DFT results

Ca₃AgSn₃Bi₂ (space group P-62m) was studied in r2SCAN+rVV10, where its electric field gradient V_zz at Sn equals -12.3 ×10²¹ V/m², its Sn quadrupolar asymmetry parameter η_Q equals 0.73, its electric field gradient V_zz at Bi equals -63.6 ×10²¹ V/m², its Bi quadrupolar asymmetry parameter η_Q equals 0.00, its unsigned quadrupole coupling constant (QCC) of Bi equals 649 MHz and its highest ν_NQR(Bi) equals 108 MHz.
Cu₂ScInO₄ (space group P-3m1) (at 600 K) was studied in r2SCAN meta-GGA, where its 50% thermal conductivity accumulation frequency at 100 nm grain size equals 84 cm^-1 and its 90% thermal conductivity accumulation frequency at 100 nm grain size equals 254 cm^-1.
C₁₀H₈CoN₂S₂ (space group C2/c) was studied in r2SCAN+rVV10, where its first-neighbor distance r(H–C) equals 1.08 Å, its first-neighbor distance r(N–C) equals 1.35 Å, its distance between nearest carbon atoms equals 1.37 Å, its first-neighbor distance r(C–S) equals 1.73 Å and its first-neighbor distance r(N–Co) equals 2.00 Å.
Ti₂FeRu (space group Fm-3m) was studied in r2SCAN meta-GGA, where its CIE L* equals 82, its color coordinate a* equals 0.00, its b* value equals -2 and its chroma (C*_ab) equals 2.
Sc₂CuSb₄ (space group P-4m2) was studied in r2SCAN meta-GGA, where its bulk resistivity times mean free path along the axis where the product is largest equals 48.8 ×10⁻¹⁶ Ω m².
MgZrAg2 (space group Fm-3m) was studied in r2SCAN meta-GGA, where its first-neighbor distance r(Mg–Ag) equals 2.91 Å and its first-neighbor distance r(Zr–Ag) equals 2.91 Å.
Within r2SCAN+rVV10, Ba2Cu2ZrSe5 (space group C2/m) is found to have a mean atomic volume of 24.7 Å3/atom.
NaMnPO₅ (space group P-1) was studied in r2SCAN meta-GGA, where its magnetic moment equals 0.00 μB per atom.
RbGaThBr₆ (space group P-31c) was studied in r2SCAN+rVV10, where its energy above the convex hull equals 86 meV per atom, its E_coh per atom equals 3.76 eV per atom, its ρ equals 4.04 g/cc and its formation energy per atom including spin-orbit coupling equals -1.630 eV per atom.
Within r2SCAN+D3(BJ)-ATM, Y₃PtZn₂ (space group P4/mmm) is found to have a mean atomic volume of 21.8 Å3/atom.
CuMoSe₄ (space group P-1) was studied in HSE06 hybrid DFT, where its DOS within ~0.4 eV of E_F equals 0.373 states/eV per atom.
MgRh₅ (space group R32) (+1.2% biaxial strain in the (0001) plane) was studied in PET-OMat-S (machine-learned potential), where its lowest optical phonon frequency at Γ (imaginary shown as negative) equals 82.77 cm^-1.
Within r2SCAN meta-GGA, La2CoAuN (space group P4/mmm) is found to have an antiferromagnetic transition temperature of 354 K, a T_MFA of 748 K, a Weiss constant θ of 404 K and a magnon band width of 607 meV.
InGaAl4P2Bi4 (space group Cm) was studied in r2SCAN+SOC, where its mean atomic volume equals 28.7 Å3/atom.
SnZrF₆ (space group Fm-3m) was studied in GGA-PBEsol (remark: without LO-TO splitting), where its maximum zone-center phonon frequency (no LO-TO splitting) equals 603 cm^-1.
NbGa₂Al (space group I-4m2) was studied in r2SCAN meta-GGA, where its Drude plasma frequency in the a direction equals 2.1 eV and its plasma frequency ω_p along c equals 1.9 eV.
Ag2MgSnS4 (space group I-4) was studied in r2SCAN meta-GGA (remark: signs depend on the cell's orientation), where its piezoelectric matrix element d14 (strain-charge form) equals 17.8 pC/N, its piezoelectric matrix element d15 (strain-charge form) equals -2.0 pC/N, its piezoelectric matrix element d31 (strain-charge form) equals -0.7 pC/N and its piezoelectric matrix element d36 (strain-charge form) equals 10.8 pC/N.
Within r2SCAN meta-GGA, TlAgSnF6 (space group P312) (remark: has imaginary modes) is found to have a maximum phonon frequency of 570 cm^-1 and a highest zone-centre LO frequency of 570 cm^-1.
Within Stillinger-Weber (force field), Zn₄S₂SeTe (space group I-4) is found to have a lowest optical phonon frequency at Γ (imaginary shown as negative) of 114.3 cm^-1.
Within r2SCAN+rVV10 with HSE06 band edges, cubic CsHgF₃(110) covered by tetragonal SrTiN₂(001) is found to have a VBO (SrTiN₂ − CsHgF₃) of 1.87 eV and a CBO (SrTiN₂ − CsHgF₃) of 1.46 eV.
β-Nb2C (space group P-31m) (at 600 K) was studied in r2SCAN meta-GGA, where its median free path ℓ of the phonons that carry heat equals 42 nm, its median group speed of heat-conducting phonon modes equals 2.5 km/s and its median τ of heat-carrying phonons equals 21 ps.
Sb(SH)S (space group Pnma) was studied in r2SCAN+rVV10, where its average Bader volume of Sb equals 21.7 Å3, its average Bader volume of H equals 6.3 Å3 and its average Bader volume of S equals 26.4 Å3.
a bilayer with boron nitride on top of zirconium nitride iodide was studied in r2SCAN+rVV10 with HSE06 band edges, where its CBO (BN − ZrNI) equals 3.13 eV.
Within r2SCAN meta-GGA, zinc borate phosphate (Zn₃(BO₃)(PO₄)) (space group Cm) (at 600 K) is found to have a cubic force at classical thermal amplitudes (% of harmonic) of 20, a 4ph percentage of the scattering rate of heat-carrying modes of 35 and a coherences' conductivity κ_C as a percentage of total lattice thermal conductivity of 59.